formula & symmetry & functional & E − E(P63/mmc) [meV atom⁻¹] \\
\hline
cubic platinum antimonide (PtSb) & F-43m, cubic & PET-MAD-S 1.6 (machine-learned potential) & 258.6 \\